formula  space group  method  result
Pd3S  Cmcm  DFT-r2SCAN  volume of the unit cell (16 atoms) 252.5 Å³
chalcopyrite silver aluminum telluride  -  MACE-MPA-0 (machine-learned potential)  cell volume V 506.9 Å³; number of formula units Z 4
GaCr2N  R-3m  MACE-MPA-0 (machine-learned potential)  cell volume (hexagonal axes) 131.7 Å³; number of atoms in the cell 12; volume per atom 10.97 Å³
Co3TlS5  C2/m  DFT-r2SCAN  volume of the unit cell (36 atoms) 603.7 Å³
tetragonal PbTiO3  P4mm  DFT (LDA)  conventional cell volume 60.61 Å³; number of atoms in the cell 5
Ta4OsRu3  C2  PET-MAD-S 1.6 (machine-learned potential)  cell volume 254.6 Å³; number of formula units Z 2
Ga5N2As3  I-4m2  DFT-HSE06  volume of the unit cell (20 atoms) 349.9 Å³; volume per atom 17.50 Å³
AuK4I2Cl  P-1  DFT-PBEsol  conventional cell volume (16 atoms) 615.1 Å³; volume per atom 38.44 Å³
Rh7Mg4As6  Im-3m  DFT-r2SCAN  unit cell volume (Z = 2) 528.4 Å³
Tl3AsSe3 (thallium arsenic selenide)  R3m  DFT-PBE  volume of the conventional unit cell (hexagonal axes) 660.4 Å³; number of formula units Z 3
K4H4O  Amm2  rev-vdW-DF2  volume of the unit cell (18 atoms) 354.2 Å³; volume per atom 19.68 Å³
2H-WSSe  -  optB88-vdW  unit cell volume (Z = 2) 118.1 Å³; volume per atom 19.68 Å³
NiTaP  P-6m2  rSCAN  unit cell volume (3 atoms) 39.60 Å³
Hg2CuBS4  I-42m  r2SCANh  unit cell volume 310.7 Å³; number of formula units Z 2
Re2BaP2  I4/mmm  DFT-r2SCAN  volume of the unit cell 204.6 Å³; number of atoms in the cell 10
AuSbTe2  Amm2  mBEEF  unit-cell volume 207.4 Å³; number of formula units Z 2
AgCdN3O6  R3  DFT-r2SCAN  volume of the unit cell (hexagonal axes, 33 atoms) 443.8 Å³
Zn4Pt2La  P42/mnm  DFT-r2SCAN  volume of the conventional unit cell 246.0 Å³; number of formula units Z 2
ZrNb4C4  I4/m  DFT-PBEsol  unit cell volume 225.4 Å³; number of atoms in the cell 18
VSc16Mg7O32  P-43m  r2SCAN0  cell volume V 664.2 Å³; number of formula units Z 1
Sn5Zn  Cmmm  DFT-PBEsol  unit cell volume (Z = 2) 295.6 Å³
BaCaLuAsO6  F-43m  DFT-PBE  unit cell volume (40 atoms) 526.2 Å³; volume per atom 13.15 Å³
MoTi3ZrHfN6  Cm  DFT-r2SCAN  unit cell volume 250.3 Å³; number of formula units Z 2
MgS2O6  R3  SCAN+rVV10  unit cell volume (hexagonal axes, 27 atoms) 360.7 Å³; volume per atom 13.36 Å³
Zn4BeMgSe2Te4  Cm  r2SCAN+D3(BJ)+SOC  unit cell volume (24 atoms) 615.8 Å³; volume per atom 25.66 Å³
Zn3Mg2S4Se  Imm2  MACE-MPA-0+D3(BJ) (machine-learned potential)  conventional cell volume 425.9 Å³; number of formula units Z 2
SnSi3O8  C2  rigid-ion Morse (force field)  unit cell volume 354.5 Å³; number of formula units Z 2; volume per atom 14.77 Å³
Ni2KSi2  I4/mmm  DFT-r2SCAN  unit cell volume 189.0 Å³; number of formula units Z 2
Si5GeP8  Cc  DFT-PBEsol  unit cell volume (56 atoms) 1126 Å³
Li3Sr2NbN4  Pnnm  DFT-r2SCAN  conventional cell volume (Z = 4) 543.6 Å³
Sn2Ru3Nb2  R3m  DFT-r2SCAN  conventional cell volume (hexagonal axes, 21 atoms) 367.7 Å³
GaBa2GeP  P21/m  DFT-r2SCAN  unit cell volume (10 atoms) 326.8 Å³; volume per atom 32.68 Å³